First-principles data

Q: What does r2SCAN+rVV10 give for CuRhF5 [C2/c]?
A: The elastic tensor component C44 is 8.5 GPa, the elastic tensor component C55 is 46.5 GPa, the elastic tensor component C66 is 7.7 GPa, the elastic tensor component C15 is 42.0 GPa, the elastic tensor component C25 is 7.1 GPa and the elastic tensor component C35 is 22.1 GPa.